Within r²SCAN+rVV10, monoclinic C5H5ClCuN2O3 [C2/c] is found to have a constant-volume specific heat (Cv, 298 K) of 0.824 J/g·K. Within r2SCAN, LiCeZnAs2 [P3m1] is found to have an average Bader volume of Li of 3.5 Å3, an average Bader volume of Ce of 21.6 Å3, an average Bader volume of Zn of 16.9 Å3 and an average Bader volume of As of 33.2 Å3. Within PET-OMAD-S (machine-learned potential), orthorhombic ordered Mg3In0.5Al0.5 [Amm2] is found to have an average volume per atom of 21.4 Å³/atom. orthorhombic Sr2ZnAl2 [Immm] was studied in r2SCAN, where its absolute value of the nuclear quadrupole coupling constant of zinc equals 11.2 MHz, its highest ν_NQR(Zn) equals 3.35 MHz, its electric field gradient Vzz at Al equals 0.99 ×10²¹ V/m², its asymmetry parameter of the electric field gradient at Al equals 0.12, its absolute value of the nuclear quadrupole coupling constant of aluminum equals 3.53 MHz and its highest ν_NQR(Al) equals 1.06 MHz. The (100) surface plane of tetragonal FeRhPd [P4/nmm] (6.7 Å thin film) was studied in HSE06 (remark: doubtful: it includes the strain energy of another functional's geometry), where its surface energy γ equals 1.79 J/m^2. Within HSE06, Cs3TlZn2Br8 [P-3m1] is found to have a calculated energy band gap of 4.11 eV. C hopping between interstitial positions in aluminum(III) oxide (θ-phase, doubly negative) was studied in HSE06 (remark: this method missed its lab check), where its diffusion barrier along [0 1 0] equals 1.46 eV. Within r2SCAN, orthorhombic Sc2GaGe [Amm2] is found to have a crystal density of 4.96 g/cm³, a decomposition energy ΔEd (compound minus competing phases) of 1 meV per atom, an E_coh per atom of 4.52 eV/atom and a DOS(EF) of 0.61 per eV per atom.